Crystal  Symmetry  Method  Result
scandium hafnium rhodium silicide ScHfRh<sub>4</sub>Si<sub>2</sub>  Amm2  r2SCAN meta-GGA  main component V<sub>zz</sub> of the EFG tensor at Sc -1.89 ×10²¹ V/m²; η<sub>Q</sub>(Sc) 0.49; absolute value of eQV_zz/h at the scandium nucleus 10.1 MHz; highest Sc NQR frequency 2.10 MHz; main component V<sub>zz</sub> of the EFG tensor at Hf 10.9 ×10²¹ V/m²; η<sub>Q</sub>(Hf) 0.91
GaCu<sub>2</sub>DySr<sub>2</sub>O<sub>7</sub>  Ima2  r2SCAN+U  main component V<sub>zz</sub> of the EFG tensor at Sr -3.24 ×10²¹ V/m²; η<sub>Q</sub>(Sr) 0.52; absolute value of eQV_zz/h at the strontium nucleus 23.9 MHz; highest Sr NQR frequency 3.90 MHz; main component V<sub>zz</sub> of the EFG tensor at Cu -9.57 ×10²¹ V/m²; η<sub>Q</sub>(Cu) 0.04
calcium chromium cobalt carbide Ca<sub>4</sub>CrCo<sub>2</sub>C<sub>5</sub>  C2/m  r2SCAN meta-GGA  main component V<sub>zz</sub> of the EFG tensor at Cr -12.3 ×10²¹ V/m²; η<sub>Q</sub>(Cr) 0.90; absolute value of eQV_zz/h at the chromium nucleus 44.6 MHz; highest Cr NQR frequency 25.1 MHz; main component V<sub>zz</sub> of the EFG tensor at Co -8.11 ×10²¹ V/m²; η<sub>Q</sub>(Co) 0.03
La-Cu-Au compound La<sub>2</sub>CuAu  Pmn2<sub>1</sub>  r2SCAN meta-GGA  main component V<sub>zz</sub> of the EFG tensor at Cu -4.28 ×10²¹ V/m²; η<sub>Q</sub>(Cu) 0.39; absolute value of eQV_zz/h at the copper nucleus 22.8 MHz; highest Cu NQR frequency 11.7 MHz
sodium thallium strontium bromide NaTlSr<sub>2</sub>Br<sub>6</sub>  R3  r2SCAN+rVV10  main component V<sub>zz</sub> of the EFG tensor at Na 0.088 ×10²¹ V/m²; η<sub>Q</sub>(Na) 0.00; absolute value of eQV_zz/h at the sodium nucleus 0.221 MHz; highest Na NQR frequency 0.111 MHz; main component V<sub>zz</sub> of the EFG tensor at Tl 5.45 ×10²¹ V/m²; η<sub>Q</sub>(Tl) 0.00
Y4MgV3O12  P-1  r2SCAN+U  main component V<sub>zz</sub> of the EFG tensor at Mg -1.01 ×10²¹ V/m²; η<sub>Q</sub>(Mg) 0.91; absolute value of eQV_zz/h at the magnesium nucleus 4.88 MHz; highest Mg NQR frequency 1.31 MHz
europium platinum silicide Eu<sub>2</sub>Pt<sub>3</sub>Si<sub>5</sub>  Ibam  r2SCAN meta-GGA  main component V<sub>zz</sub> of the EFG tensor at Eu 5.83 ×10²¹ V/m²; η<sub>Q</sub>(Eu) 0.96; absolute value of eQV_zz/h at the europium nucleus 127 MHz; highest Eu NQR frequency 33.9 MHz
Hf4SnC2S  P-6m2  r2SCAN meta-GGA  main component V<sub>zz</sub> of the EFG tensor at Sn -28.1 ×10²¹ V/m²; η<sub>Q</sub>(Sn) 0.00; main component V<sub>zz</sub> of the EFG tensor at C 0.33 ×10²¹ V/m²; η<sub>Q</sub>(C) 0.00; main component V<sub>zz</sub> of the EFG tensor at S 3.33 ×10²¹ V/m²; η<sub>Q</sub>(S) 0.00